Simulation summary

| crystal | space group | method | result |
|---|---|---|---|
| CsLiF2 | C2/c | r2SCAN | average on-site force constant of Cs 41 N/m; average on-site force constant of Li 93 N/m; average on-site force constant of F 63 N/m |
| NiFe2(PO4)3 | #167 | r²SCAN+U | average on-site force constant of Ni 126 N/m; average on-site force constant of Fe 247 N/m; average on-site force constant of P 831 N/m; average on-site force constant of O 321 N/m |
| ZnIn2SeS3 | #1 | r²SCAN+rVV10 | average on-site force constant of Zn 104 N/m; average on-site force constant of In 161 N/m; average on-site force constant of Se 130 N/m; average on-site force constant of S 135 N/m |
| iron diindium tetrasulfide | #121 | r²SCAN+rVV10 | average on-site force constant of Fe 135 N/m; average on-site force constant of In 160 N/m; average on-site force constant of S 133 N/m |